Calculated properties

Crystal  Symmetry  Case  Functional  Remark  Result
In3GaN2SbAs  Cm  -  SevenNet-0 (machine-learned potential)  doubtful: it relaxed to a cell whose proportions differ from the given one's by over 8%  shear modulus (Hill average) 10.65 GPa; Young's modulus (Hill average) 29.91 GPa; highest zone-centre vibration of the computed cell 403.8 cm⁻¹; Poisson's ratio (Hill average) 0.404; longitudinal speed of sound in a polycrystal 3.300 km/s; transverse speed of sound in a polycrystal 1.322 km/s
kyawthuite (BiSbO₄)  -  point defect V_O, Wyck. 8f, x/a = 0.1, y/b = 0.09, z/c = 0.96  r²SCAN with HSE06 band edges  further charges may be stable  zero phonon line (hole capture at charge 0) 2.37 eV; relaxation energy (hole capture at charge 0) 1.28 eV; mean phonon energy (hole capture at charge 0) 34 meV; classical barrier to nonradiative capture (hole capture at charge 0) 0.23 eV; emission peak if radiative (hole capture at charge 0) 1.09 eV; emission width at 300 K (hole capture at charge 0) 0.65 eV
pyrochlore Gd₂Sn₂O₇(110) covered by t-ZrO₂(100)  -  -  r²SCAN+rVV10  -  work of separation 1.83 J/m²; shortest distance across 1.96 Å; interface dipole 0.29 eV
rhombohedral LiTaO₃(112̄0) covered by body-centered cubic Nb(110)  -  -  r²SCAN+rVV10  this method failed a lab check: work of separation  work of separation 2.43 J/m²
Y5AgAl2  I4/mcm  -  r2SCAN  -  mean Bader basin volume (Y) 21.1 Å³; mean Bader basin volume (Ag) 42.8 Å³; mean Bader basin volume (Al) 34.6 Å³
TaNiCo₄  F4̄3m  -  PBEsol  -  volume 11.4 Å³ per atom
Y₅W₂O₁₂  C2/m  -  r²SCAN+U  -  bulk modulus 173 GPa
AgInSeS  I2₁2₁2₁  holes  r²SCAN with spin–orbit coupling  The undoped crystal's own electrons and holes change the coefficient by 10 μV/K or more up to 10¹⁸ per cm³ at 600 K and up to 10¹⁹ at 900 K, and the second set's often at heavier doping and lower temperature too. Those values, of which some even have their sign reversed, hang on the gap, and on giving electrons and holes the same relaxation time. r2SCAN usually makes a gap too narrow. HSE06 gives these bands a gap of 1.23 eV  Seebeck coefficient at 300 K (doping 1e+18 per cm³) 474 μV/K; Seebeck coefficient at 300 K (doping 1e+19 per cm³) 286 μV/K; Seebeck coefficient at 300 K (doping 1e+20 per cm³) 144 μV/K; Seebeck coefficient at 300 K (doping 1e+21 per cm³) 65 μV/K
Pm-3m TbZn(110) on F-43m GaSb(110)  -  -  r²SCAN+rVV10  this method failed a lab check: work of separation  work of separation 1.89 J/m²
RbCdInI₆  P312  -  r2SCAN  -  static permittivity 8.1
ScPtGaGe  Cmc2₁  -  r2SCAN  -  mean interband ε2 from 800 to 2500 nm 27
TiV₅Sn₂  P4̄m2  -  r2SCAN  -  nearest neighbours (V–V) 2.50 Å; nearest neighbours (Ti–V) 2.54 Å; nearest neighbours (V–Sn) 2.82 Å
Y₂MoMnSi₂C  Cm  -  r2SCAN  -  elastic constant (C44) 106 GPa; elastic constant (C55) 73.7 GPa; elastic constant (C66) 78.7 GPa; elastic constant (C15) 19.5 GPa; elastic constant (C25) -5.9 GPa; elastic constant (C35) -7.3 GPa
Ca3AsN  Pnma  Eu on Ca's site, site 4c at 0.01 0.25 0.04, in the growth that favours it most  r²SCAN with HSE06 band edges  -  formation energy with Fermi level in mid gap 0.14 eV
NaMg₂NpO₆  R3  -  r2SCAN  -  distance to the next valence band 0.08 eV
ZnAlCrS₄  Imma  at a temperature of 600 K  r2SCAN  -  lattice thermal conductivity 7.4 W/(m K); isotopically pure lattice thermal conductivity 7.5 W/(m K); lattice thermal conductivity in 100 nm grains 4.2 W/(m K); lattice thermal diffusivity 3.3 mm²/s; isochoric heat capacity 2.23 MJ/(m³ K); heat capacity weighted anharmonic linewidth percent of frequency 2.0